Computed values

- B4As3P [P-4m2]: HSE06 volume of the unit cell (Z = 1) 104.4 Å³
- Na2HgSnS4 [I-42m]: r2SCAN volume of the unit cell (16 atoms) 430.9 Å³, volume per atom 26.93 Å³